Simulation summary

Compound, Space group, Theory, Result
InAg2, P63/mmc, PBEsol, unit cell volume 110.4 Å³; number of atoms in the cell 6; volume per atom 18.40 Å³
Al5Cu2Y, Immm, r2SCAN, unit cell volume (Z = 2) 267.0 Å³
Cd2Cs4SeS3, Cm, r2SCAN+D3(BJ)-ATM, volume of the conventional unit cell 710.4 Å³; number of formula units Z 2
NbO, Pm-3m, r2SCAN, unit cell volume 75.00 Å³; number of formula units Z 3
InAuS2, P-4m2, HSE06, unit cell volume 96.42 Å³; number of atoms in the cell 4
Pb2Cs2IBr5, I4/mmm, SCAN, unit-cell volume 851.0 Å³; number of atoms in the cell 20
Sc2NiO5, Pbcn, r2SCAN+U, conventional cell volume 324.8 Å³; number of atoms in the cell 32; volume per atom 10.15 Å³
Zn2La2O5, C2/c, r2SCAN, conventional cell volume 516.2 Å³; number of formula units Z 4
GeP, R-3m, r2SCAN+D3(BJ), cell volume (hexagonal axes) 260.4 Å³; number of atoms in the cell 12
InY2, Pnma, r2SCAN, unit cell volume 346.4 Å³; number of atoms in the cell 12
NbBr5, P-1, r2SCAN+rVV10, unit-cell volume 367.6 Å³; number of atoms in the cell 12
β-GaO(OH), Pmn21, r2SCAN, unit cell volume (8 atoms) 63.28 Å³; volume per atom 7.910 Å³
SnGeF6, R-3, r2SCAN+rVV10, "unit-cell volume (hexagonal axes, 24 atoms) 334.8 Å³"
SrCaZn2Sn2, P3m1, BEEF-vdW, conventional cell volume 160.1 Å³; number of formula units Z 1
ZnAs2, P21/c, r2SCAN+rVV10, cell volume V (Z = 8) 550.3 Å³; volume per atom 22.93 Å³
AuK3O, Pm-3m, MACE-MPA-0 (machine-learned potential), conventional cell volume 146.3 Å³; number of formula units Z 1; volume per atom 29.27 Å³
InGaAsP, R3m, PET-OMat-S (machine-learned potential), unit-cell volume (hexagonal axes) 613.7 Å³; number of atoms in the cell 24; volume per atom 25.57 Å³
TaVC2, R-3m, TPSS, "unit cell volume (hexagonal axes, 12 atoms) 121.5 Å³; volume per atom 10.12 Å³"
Cr2Fe2Ag4O11, P321, r2SCAN+rVV10, volume of the unit cell 333.8 Å³; number of formula units Z 1
B3PAsSb, Imm2, PET-MAD-S 1.6 (machine-learned potential), cell volume (12 atoms) 171.6 Å³
Ga3AsS3, Cm, r2SCAN+rVV10, volume of the conventional unit cell 300.3 Å³; number of atoms in the cell 14
IrI3, C2/m, r2SCAN+rVV10, volume of the unit cell (16 atoms) 524.2 Å³; volume per atom 32.76 Å³
N3H12Al2P3O12, C2/c, r2SCAN, unit cell volume (128 atoms) 1121 Å³
AlCuGeSe4, I-4, HSE06, conventional cell volume 330.5 Å³; number of atoms in the cell 14
MnPd2Ag, I4/mmm, r2SCAN, unit cell volume (8 atoms) 124.1 Å³
CdMg2BN3, P63/mmc, SevenNet-0 (machine-learned potential), cell volume 196.1 Å³; number of atoms in the cell 14
Ti3Zr2Pb5O15, Amm2, HSE06, conventional cell volume 679.5 Å³; number of atoms in the cell 50; volume per atom 13.59 Å³
NiFe12N4, Im-3, r2SCAN, unit cell volume 367.5 Å³; number of atoms in the cell 34
Al4Gd4O11, P1, r2SCAN, volume of the conventional unit cell 206.2 Å³; number of atoms in the cell 19; volume per atom 10.85 Å³
Cu2GaYO2Se2, P4mm, r2SCAN, unit-cell volume (Z = 1) 125.1 Å³; volume per atom 15.64 Å³
Sn7SSe4Te2, R-3m, MACE-MPA-0 (machine-learned potential), "conventional cell volume (hexagonal axes, Z = 3) 1203 Å³"
ThBaO3, Imma, r2SCAN, conventional cell volume 366.8 Å³; number of formula units Z 4